Simulation summary

PBEsol+DMFT at 600 K with a fixed double counting predicts that TiMo4Fe3 [R-3m] (double counting: fixed, kelvin: 600) has a DMFT magnetic-ion character of the band-edge states (lesser of the two edge values, 0 if there is no gap or a broad band defines it) of 0.00 %.
PBEsol+DMFT at 600 K with a fixed double counting gives hexagonal FeGe [P6/mmm] a DMFT magnetic-ion character of the band-edge states (lesser of the two edge values, 0 if there is no gap or a broad band defines it) of 0.00 % and a DMFT average long-lived local moment per Fe atom of 1.19 μB.